Calculated properties

LaCo3O6 in C2/m, at 300 K / r²SCAN+U / median group velocity of heat-carrying phonons along the direction of lowest thermal conductivity: 3.0 km s⁻¹ / τ_median of heat carriers along the axis of smallest κ: 22 ps
Pr2Ta2O7Cl2 in C2/m, at 300 K / DFT-r2SCAN / median group velocity of heat-carrying phonons along the direction of lowest thermal conductivity: 1.9 km s⁻¹ / τ_median of heat carriers along the axis of smallest κ: 16 ps
SrV2O5 in Pmmn, temp. 600 K / r²SCAN+U / median group velocity of heat-carrying phonons along the direction of lowest thermal conductivity: 2.2 km s⁻¹ / τ_median of heat carriers along the axis of smallest κ: 3.8 ps
Pb2CdO2Br2 in C2/m, temp. 300 K / r²SCAN+rVV10 / median group velocity of heat-carrying phonons along the direction of lowest thermal conductivity: 1.1 km s⁻¹ / τ_median of heat carriers along the axis of smallest κ: 30 ps
alpha-Zr2O(PO4)2, temp. 300 K / DFT-r2SCAN / κ-weighted median phonon group velocity for transport along the most conductive direction: 2.9 km s⁻¹ / κ-weighted median phonon lifetime for transport along the most conductive direction: 3.0 ps
Ca3Ga2P4 in Pnnm, temp. 300 K / DFT-r2SCAN / κ-weighted median phonon group velocity for transport along the most conductive direction: 2.6 km s⁻¹ / κ-weighted median phonon lifetime for transport along the most conductive direction: 9.2 ps
Mo2SeS3 in P-6m2, temp. 600 K / r²SCAN+rVV10 / median group velocity of heat-carrying phonons along the direction of lowest thermal conductivity: 1.6 km s⁻¹ / τ_median of heat carriers along the axis of smallest κ: 75 ps
ZnSnGe2O6 in C2/c, at 300 K / DFT-r2SCAN / κ-weighted median phonon group velocity for transport along the most conductive direction: 1.5 km s⁻¹ / κ-weighted median phonon lifetime for transport along the most conductive direction: 0.89 ps
CaSc2S4 in Pnma, at 600 K / DFT-r2SCAN / median group velocity of heat-carrying phonons along the direction of lowest thermal conductivity: 2.1 km s⁻¹ / τ_median of heat carriers along the axis of smallest κ: 2.7 ps
BaMgPF in P4/nmm, temp. 600 K / DFT-r2SCAN / median group velocity of heat-carrying phonons along the direction of lowest thermal conductivity: 2.0 km s⁻¹ / τ_median of heat carriers along the axis of smallest κ: 35 ps
RbZn4P3 in P4/mmm, temp. 300 K / DFT-r2SCAN / κ-weighted median phonon group velocity for transport along the most conductive direction: 1.6 km s⁻¹ / κ-weighted median phonon lifetime for transport along the most conductive direction: 6.0 ps
CaN in C2/m, at 600 K / DFT-r2SCAN / median group velocity of heat-carrying phonons along the direction of lowest thermal conductivity: 2.2 km s⁻¹ / τ_median of heat carriers along the axis of smallest κ: 3.2 ps
BaGdCuSe3 in Cmcm, temp. 300 K / r²SCAN+rVV10 / median group velocity of heat-carrying phonons along the direction of lowest thermal conductivity: 1.5 km s⁻¹ / τ_median of heat carriers along the axis of smallest κ: 20 ps
YN in P63/mmc, temp. 600 K / DFT-r2SCAN / κ-weighted median phonon group velocity for transport along the most conductive direction: 3.4 km s⁻¹ / κ-weighted median phonon lifetime for transport along the most conductive direction: 13 ps
Co(SO4)2 in C2/m, at 300 K / r²SCAN+U+rVV10 / median group velocity of heat-carrying phonons along the direction of lowest thermal conductivity: 1.2 km s⁻¹ / τ_median of heat carriers along the axis of smallest κ: 4.8 ps
SiTe in Cmc21, temp. 600 K / r²SCAN+rVV10 / κ-weighted median phonon group velocity for transport along the most conductive direction: 1.9 km s⁻¹ / κ-weighted median phonon lifetime for transport along the most conductive direction: 4.9 ps
AlGeSe in R-3m, temp. 300 K / r²SCAN+rVV10 / κ-weighted median phonon group velocity for transport along the most conductive direction: 2.0 km s⁻¹ / κ-weighted median phonon lifetime for transport along the most conductive direction: 42 ps
SbB3O6 in C2, temp. 300 K / DFT-r2SCAN / median group velocity of heat-carrying phonons along the direction of lowest thermal conductivity: 2.2 km s⁻¹
AgCrTeF2 in P4/mmm, temp. 300 K / DFT-r2SCAN / κ-weighted median phonon group velocity for transport along the most conductive direction: 2.9 km s⁻¹ / κ-weighted median phonon lifetime for transport along the most conductive direction: 2.3 ps
AlSiSe3 in P-31m, temp. 300 K / r²SCAN+rVV10 / median group velocity of heat-carrying phonons along the direction of lowest thermal conductivity: 1.9 km s⁻¹ / τ_median of heat carriers along the axis of smallest κ: 52 ps
BaCaZnP2 in Cmc21, at 600 K / r²SCAN+rVV10 / κ-weighted median phonon group velocity for transport along the most conductive direction: 1.5 km s⁻¹ / κ-weighted median phonon lifetime for transport along the most conductive direction: 3.8 ps
CaCuO2 in Cmcm, temp. 300 K / DFT-r2SCAN / κ-weighted median phonon group velocity for transport along the most conductive direction: 3.8 km s⁻¹ / κ-weighted median phonon lifetime for transport along the most conductive direction: 4.2 ps
K2PdS2 in Immm, temp. 600 K / DFT-r2SCAN / median group velocity of heat-carrying phonons along the direction of lowest thermal conductivity: 1.7 km s⁻¹ / τ_median of heat carriers along the axis of smallest κ: 3.7 ps
Li2CdSiO4 in Pmn21, temp. 300 K / DFT-r2SCAN / κ-weighted median phonon group velocity for transport along the most conductive direction: 2.6 km s⁻¹ / κ-weighted median phonon lifetime for transport along the most conductive direction: 19 ps
BaCo(SO4)2 in P-1, temp. 300 K / r²SCAN+U / median group speed of heat-conducting phonon modes: 2.1 km s⁻¹
MnCr2Se3S in Cm, temp. 300 K / DFT-r2SCAN / median group velocity of heat-carrying phonons along the direction of lowest thermal conductivity: 1.6 km s⁻¹ / τ_median of heat carriers along the axis of smallest κ: 11 ps
GeSiTe3 in P-31m, temp. 600 K / r²SCAN+rVV10 / κ-weighted median phonon group velocity for transport along the most conductive direction: 1.4 km s⁻¹ / κ-weighted median phonon lifetime for transport along the most conductive direction: 6.9 ps
BiTeI in P3m1, temp. 300 K / r²SCAN+rVV10 / median group velocity of heat-carrying phonons along the direction of lowest thermal conductivity: 0.80 km s⁻¹ / τ_median of heat carriers along the axis of smallest κ: 37 ps
RbV5S8 in Cm, temp. 300 K / DFT-r2SCAN / median group velocity of heat-carrying phonons along the direction of lowest thermal conductivity: 2.3 km s⁻¹ / τ_median of heat carriers along the axis of smallest κ: 20 ps